Au4RhMg2 [I4/mmm]
functional: HSEsol
density of states N(E) averaged over approximately E_F ± 0.2 eV: 0.247 states/eV per atom

Ni4CeB [P6/mmm]
functional: DFT (r2SCAN)
bulk elastic modulus: 169 GPa